Simulation summary

Formula; Space group; Functional; Result; observed
NbSbO4; P-1; r²SCAN; "modulus of elasticity in shear 38.7 GPa; Young's modulus of elasticity 96.6 GPa; Poisson's ratio ν 0.25; ρ 5.53 g/cm³; bulk modulus (K) 61.0 GPa; universal anisotropy 1.7"; NbSbO4 (stibiocolumbite, Pna21): density 5.68 g/cm³ (calculated from unit cell, X-ray)
NbNiRhGa; I-4m2; r²SCAN; "product of resistivity and electron mean free path along the least favourable axis 73.5 ×10⁻¹⁶ Ω m²; degree of spin polarization of the current 2 %"; -
TiH2Se2; C2/m; r2SCAN+rVV10; ΔEf -0.76 eV/atom; -
SrLa3Al4O12; P4/mmm; r²SCAN; ΔEf -3.43 eV/atom; -